Formula & Symmetry & Case & Method & Result \\
\hline
CdS (110) [F-43m]/BeTe (110) [F-43m] & - & - & r2SCAN+rVV10 with HSE06 band edges & valence offset (film less substrate) -1.36 eV; conduction offset (film less substrate) -1.64 eV \\
FeHfZrS5 & #12 & - & r2SCAN+rVV10 & density 4.63 g/cm³; energy above competing phases 69 meV/atom; cohesive energy 5.54 eV/atom; states at Fermi level 0.27 per eV per atom \\
Mg3MoN3 & #63 & at 600 K & DFT (r2SCAN) & median free path (heat carriers) 18 nm; median speed (heat carriers) 4.1 km/s; median lifetime (heat carriers) 4.2 ps \\
ordered Mg0.5Zn0.5Se & #156 & holes & r2SCAN with spin–orbit coupling & Seebeck coefficient at 900 K (doping 1e+18 per cm³) 723 μV/K; Seebeck coefficient at 900 K (doping 1e+19 per cm³) 525 μV/K; Seebeck coefficient at 900 K (doping 1e+20 per cm³) 329 μV/K; Seebeck coefficient at 900 K (doping 1e+21 per cm³) 154 μV/K \\
TaMnSi & #62 & - & DFT (r2SCAN) & elastic constant (C44) 159 GPa; elastic constant (C55) 128 GPa; elastic constant (C66) 193 GPa \\
Rb2LiRhBr6 & #164 & +3% uniaxial strain along [11-20], other dimensions held & DFT-PBEsol & lowest optical phonon at the zone centre (negative if imaginary) 17.49 cm⁻¹; mean electronic relative permittivity 3.661; long-wavelength refractive index (mean over directions) 1.913 \\
ordered In0.75Al1.25O3 & #230 & - & DFT (r2SCAN) & rms displacement along one axis at 0 K (In) 0.034 Å; rms displacement along one axis at 0 K (Al) 0.042 Å; rms displacement along one axis at 0 K (O) 0.053 Å \\
Na2ZnPH & P21/m & - & DFT (r2SCAN) & hole mass (along b) 0.17 m_e; hole mass (at 2° from c) 4.8 m_e; hole mass (at 2° from the normal to the bc plane) 28 m_e \\